Simulation summary

When Hf6Ge (P21/m) is calculated with the learned potential PET-MAD, at its own relaxed structure and not DFT's, the volume after relaxation with a machine learning potential is 21.24 Å3/atom, the MLIP formation energy (MLIP-relaxed structures) is -0.234 eV/atom and the energy relative to competing phases from a machine-learning potential at its own optimized geometries is 72 meV atom⁻¹.